Within DFT (r2SCAN), silver copper fluoride (AgCu5F12) (space group No. 2) is found to have an elastic constant (C11) of 98.8 GPa, an elastic constant (C12) of 73.3 GPa, an elastic constant (C13) of 67.6 GPa, an elastic constant (C22) of 97.7 GPa, an elastic constant (C23) of 61.9 GPa and an elastic constant (C33) of 98.8 GPa. Within r2SCAN+rVV10 with HSE06 band edges, a substitutional In impurity at the Sn site in SnGeS3 (space group No. 14) is found to have a unpaired electrons (charge +1) of 0.00, a unpaired electrons (charge 0) of 1 and a unpaired electrons (charge -1) of 0.00.